DFT results

In2KCsF6 in Pc, no. 7 | r2SCAN+rVV10 | unit cell volume: 384.2 Å³ | number of formula units Z: 2
TaHfCSi in R3m, no. 160 | SevenNet-l3i5 (machine-learned potential) | unit cell volume (hexagonal axes): 177.6 Å³ | number of atoms in the cell: 12
LaAu4ZnIn in I-4m2 | SevenNet-l3i5 (machine-learned potential) | unit cell volume (Z = 2): 289.4 Å³
AlGaBN3 in Imm2, no. 44 | DFT-r2SCAN | unit cell volume: 109.1 Å³ | number of atoms in the cell: 12
AlAg in Pm-3m, no. 221 | EAM (force field) | unit cell volume: 35.79 Å³ | number of formula units Z: 1
ZnKSb in P6_3/mmc, no. 194 | optB86b-vdW | unit cell volume: 184.2 Å³ | number of atoms in the cell: 6
KScCdF6 in P312 | DFT-PBEsol | unit cell volume (Z = 1): 156.3 Å³
Ga3Fe2 in P4/m, no. 83 | DFT-r2SCAN | unit cell volume (10 atoms): 132.5 Å³